Calculated properties

| formula | space group | method | result |
|---|---|---|---|
| Pa₂GdO₆ | Immm | r2SCAN meta-GGA | density of states at the Fermi level with spin-orbit coupling 0.66 per eV per atom |
| W₂V | Fmmm | r2SCAN meta-GGA | density of states at the Fermi level with spin-orbit coupling 0.55 per eV per atom; cohesive energy Ec including the spin-orbit interaction 6.67 eV/atom |
| Pd3PtSe8 | R-3m | r2SCAN+rVV10 | density of states at the Fermi level with spin-orbit coupling 0.19 per eV per atom |
| Al₃Ir₂NiTi₂Sc | Amm2 | r2SCAN meta-GGA | density of states at the Fermi level with spin-orbit coupling 0.57 per eV per atom; cohesive energy Ec including the spin-orbit interaction 5.45 eV/atom |
| Bi₂InZn₂ | I4/mmm | r2SCAN+rVV10 | density of states at the Fermi level with spin-orbit coupling 0.36 per eV per atom |
| ordered Sn₀.₁₂₅Ge₀.₈₇₅ | P-43m | r2SCAN meta-GGA | density of states at the Fermi level with spin-orbit coupling 0.003 per eV per atom |
| YbSn | P4/mmm | r2SCAN meta-GGA | density of states at the Fermi level with spin-orbit coupling 0.91 per eV per atom |
| Au₂SrBa₄ | Ima2 | r2SCAN meta-GGA | density of states at the Fermi level with spin-orbit coupling 0.75 per eV per atom |